formula & symmetry & method & remark & result & observed \\
\hline
amorphous Al76Hf12Si12 oxide & - & r2SCAN+rVV10 & a learned potential made the glass & lattice vibrational entropy at 300 K 1.67 k_B per atom; energy of zero-point motion 90.1 meV atom⁻¹ & - \\
NaNi4H8 & C2/m & r2SCAN, harmonic, at constant volume & - & lattice specific heat at 298 K in the harmonic approximation (r2SCAN) 147 J/(mol K) & - \\
NiAs-type magnesium selenide (MgSe) & - & DFT (LDA) & - & S at 298.15 K 63.20 J/(mol K) & MgSe (phase not stated): standard entropy = 62.8 J/(mol K) (298 K) \\
Cr2 O8 Sr3 Y1 & P1, triclinic & r2SCAN+U & - & phonon contribution to the entropy (T = 50 K) 15 J/(mol K); phonon contribution to the entropy (T = 100 K) 71 J/(mol K); phonon contribution to the entropy (T = 200 K) 195 J/(mol K); phonon contribution to the entropy (T = 298 K) 297 J/(mol K); phonon contribution to the entropy (T = 600 K) 514 J/(mol K); phonon contribution to the entropy (T = 1000 K) 685 J/(mol K) & - \\
As1 Ru3 & Pm-3n, cubic & PBEsol+DMFT & - & electronic specific heat coefficient C$_{el}$/T 20.120 mJ/(mol K²) & - \\
PbSb2O6-type calcium metaantimonate (CaSb2O6) & P-31m, trigonal & DFT-r2SCAN & - & heat capacity at 50 K and constant volume 21.6 J/(mol K); heat capacity at 100 K and constant volume 61.2 J/(mol K); heat capacity at 200 K and constant volume 126.0 J/(mol K); heat capacity at 298 K and constant volume 163.8 J/(mol K); heat capacity at 600 K and constant volume 205.2 J/(mol K); heat capacity at 1000 K and constant volume 216.9 J/(mol K) & - \\
Ge1 La1 O6 Sb1 & P312, trigonal & r2SCAN, harmonic, at constant volume & - & lattice specific heat at 298 K in the harmonic approximation (r2SCAN) 166.5 J/(mol K) & - \\
Bi1 Sb2 & Cm, monoclinic & r2SCAN+rVV10 & - & cohesive energy (E$_{coh}$) 2.71 eV atom⁻¹; electronic density of states at the Fermi level N(E$_F$) 0.05 per eV per atom; γ$_{bare}$ 0.33 mJ/(mol K²); calculated density 7.73 g/cm³; ΔH$_f$ (incl. SOC) 0.018 eV atom⁻¹ & Bi1 Sb2 (R-3m): density = 7.864 g/cm³ (282.85 K, specific gravity of Bi-Sb alloy) \\